crystal; space group; theory; result
orthorhombic Al3GaC2O2; Fmm2, #42; AM05; cell volume V (32 atoms) 366.4 Å³
InAl5N6; P31m; MACE-MPA-0+D3(BJ) (machine-learned potential); unit cell volume (Z = 1) 134.0 Å³
Sc5Si2Te2; Cmcm; r2SCAN meta-GGA; unit cell volume (Z = 4) 810.7 Å³
hexagonal Mo4ZnInC2; P-6m2, #187; SOGGA11; unit cell volume (8 atoms) 114.2 Å³
trigonal AgAuTe2; P3m1, #156; DFT (PBEsol); "unit cell volume (Z = 1) 117.2 Å³; volume per atom 29.30 Å³"
trigonal Y2TeI2; P-3m1, #164; r²SCAN+rVV10; "unit-cell volume 170.5 Å³; number of formula units Z 1"
Cu2SnS3; Cc; optB88-vdW; unit cell volume (24 atoms) 494.6 Å³
rhombohedral Zn4Cu3Ag; R-3m, #166; optPBE-vdW; "conventional cell volume (hexagonal axes) 341.2 Å³; number of formula units Z 3; volume per atom 14.22 Å³"
trigonal MgGe(BO3)2; P312, #149; r2SCAN meta-GGA; "unit cell volume 88.20 Å³; number of formula units Z 1"
triclinic MgZnCdGe3As6; P1, #1; r2SCAN meta-GGA; "unit-cell volume 289.9 Å³; number of formula units Z 1"
trigonal PdNi2; P-3m1, #164; DFT (PBEsol); cell volume V (Z = 1) 36.06 Å³
YbH2; Pnma; DFT (PBEsol); volume of the unit cell (Z = 4) 128.4 Å³
orthorhombic PtNiSn2; Pnnm, #58; SevenNet-l3i5 (machine-learned potential); "unit-cell volume (Z = 2) 154.8 Å³; volume per atom 19.34 Å³"
Lu4MnNi3Si4; P21/m; DFT-LDA; unit cell volume (Z = 2) 363.1 Å³
rhombohedral InGaSSe; R3m, #160; CHGNet 0.3.0+D3(BJ) (machine-learned potential); "unit cell volume (hexagonal axes) 589.5 Å³; number of formula units Z 6; volume per atom 24.56 Å³"
rhombohedral ScInGaTiO6; R3, #146; r2SCAN meta-GGA; "unit cell volume (hexagonal axes) 336.6 Å³; number of atoms in the cell 30; volume per atom 11.22 Å³"
hexagonal W2Be2C3; P63/mmc, #194; r2SCAN meta-GGA; unit cell volume (14 atoms) 122.2 Å³
trigonal BaRhPO6; P-31c, #163; DFT (PBEsol); "cell volume V 239.4 Å³; number of formula units Z 2"
orthorhombic CaHf4N6; Cmcm, #63; r2SCAN meta-GGA; "unit cell volume (Z = 4) 556.6 Å³; volume per atom 12.65 Å³"
orthorhombic LaCeSc2O6; Pmc21, #26; r²SCAN+U; unit cell volume (20 atoms) 264.8 Å³
cubic V6RuPd; Pm-3, #200; BEEF-vdW; "volume of the conventional unit cell 110.3 Å³; number of atoms in the cell 8"
rhombohedral HfNbCSi; R3m, #160; DFT (PBE); "unit cell volume (hexagonal axes, 12 atoms) 179.2 Å³; volume per atom 14.93 Å³"
Zr4Ag3In; P4/mmm; DFT-LDA; "conventional cell volume 152.2 Å³; number of formula units Z 1"
monoclinic Y2Re2CSi2; C2/m, #12; r2SCAN meta-GGA; conventional cell volume (Z = 2) 239.8 Å³